Pt3Cu4 [C2/m] by DFT (r2SCAN) => conventional cell volume (14 atoms) 185.3 Å³
trigonal LiBiCl$_{6}$ [P312, no. 149] by DFT (LDA) => unit cell volume 179.0 Å³, number of formula units Z 1
orthorhombic GdCo$_{2}$Ge [Pnma, no. 62] by PBE+U => unit cell volume (Z = 4) 259.7 Å³
monoclinic Na$_{2}$SnSe$_{3}$ [P2$_{1}$/c, no. 14] by r²SCAN+rVV10 => conventional cell volume (Z = 4) 654.2 Å³
orthorhombic CS$_{2}$ [Pbcn, no. 60] by HSE06+D3 => unit-cell volume (Z = 4) 363.8 Å³
hexagonal Ni$_{3}$Pt [P6$_{3}$/mmc, no. 194] by DFT (r2SCAN) => cell volume V 95.60 Å³, number of formula units Z 2
monoclinic HgI$_{2}$ [C2/m, no. 12] by r²SCAN+D4 => conventional cell volume (6 atoms) 247.3 Å³
hexagonal PtAg$_{2}$Cu$_{3}$ [P$\bar{6}$m2, no. 187] by EAM (force field) => volume of the unit cell (6 atoms) 85.25 Å³
infinite-layer SrFeO$_{2}$ by r²SCAN+U => unit-cell volume 55.48 Å³, number of atoms in the cell 4
monoclinic Cs$_{4}$SbBr [C2/c, no. 15] by r²SCAN+rVV10 => unit cell volume (Z = 4) 1229 Å³
cubic PtAg$_{7}$ [Fm$\bar{3}$m, no. 225] by DFT (r2SCAN) => unit cell volume (Z = 4) 540.5 Å³
CuAu-ordered CuInSe$_{2}$ by MS2 => unit cell volume (Z = 1) 97.21 Å³
MoReSn2S8 [Pmm2] by rev-vdW-DF2 => cell volume V 248.7 Å³, number of formula units Z 1, volume per atom 20.72 Å³
orthorhombic FeGeO$_{3}$ [Pmma, no. 51] by r²SCAN+U => unit cell volume (Z = 2) 120.8 Å³, volume per atom 12.08 Å³
rhombohedral SrMgNH [R3m, no. 160] by TPSS => volume of the unit cell (hexagonal axes, 12 atoms) 183.6 Å³
rhombohedral Hf$_{4}$CN$_{3}$ [R$\bar{3}$m, no. 166] by DFT (r2SCAN) => conventional cell volume (hexagonal axes) 283.9 Å³, number of formula units Z 3
monoclinic C$_{34}$H$_{24}$Te$_{2}$ [C2/c, no. 15] by r²SCAN+D4 => volume of the unit cell (Z = 4) 2473 Å³
rhombohedral Mg$_{2}$TeSe [R3m, no. 160] by HSEsol => cell volume (hexagonal axes, 12 atoms) 351.6 Å³, volume per atom 29.30 Å³
Pb2HfNbO6 [P4/mmm] by MACE-MPA-0 (machine-learned potential) => conventional cell volume 141.4 Å³, number of atoms in the cell 10, volume per atom 14.14 Å³
Fr4SrCdTe4 [I222] by r²SCAN+rVV10 => conventional cell volume 990.0 Å³, number of formula units Z 2
Au4CuBi4 [I-42m] by hybrid DFT (HSE06) => conventional cell volume (Z = 2) 434.6 Å³
orthorhombic Ti$_{5}$Al$_{2}$B$_{4}$ [Immm, no. 71] by DFT (r2SCAN) => cell volume 261.6 Å³, number of formula units Z 2, volume per atom 11.89 Å³
tetragonal AcRu$_{2}$Ge$_{2}$ [I4/mmm, no. 139] by DFT (r2SCAN) => unit cell volume 198.0 Å³, number of formula units Z 2
Cu2Cr2PAs [P4mm] by DFT-PBEsol => volume of the unit cell 76.43 Å³, number of formula units Z 1
FeIr2 [Fmmm] by WC => cell volume (Z = 4) 157.8 Å³
orthorhombic Fe$_{3}$Co$_{3}$Pt$_{2}$ [Fmmm, no. 69] by DFT-PBEsol => cell volume (Z = 4) 385.4 Å³, volume per atom 12.05 Å³
Sn8S3SeTe4 [R-3m] by PET-OMat-S (machine-learned potential) => conventional cell volume (hexagonal axes) 1396 Å³, number of atoms in the cell 48, volume per atom 29.09 Å³
rhombohedral PaPu$_{2}$Zn$_{6}$ [R$\bar{3}$m, no. 166] by DFT (r2SCAN) => unit cell volume (hexagonal axes, 27 atoms) 500.9 Å³
ScZrRu2 [Fm-3m] by PET-OMAD-S (machine-learned potential) => unit cell volume (16 atoms) 260.4 Å³
pyrochlore La2Hf2O7 [Fd-3m] by hybrid DFT (HSE06) => cell volume V (88 atoms) 1247 Å³
In4Ga4SeSTe6 [Pm, No. 6] by DFT-PBEsol => conventional cell volume 403.7 Å³, number of formula units Z 1, volume per atom 25.23 Å³
tetragonal SrYAl$_{4}$ [I$\bar{4}$m2, no. 119] by DFT (r2SCAN) => unit cell volume (12 atoms) 298.3 Å³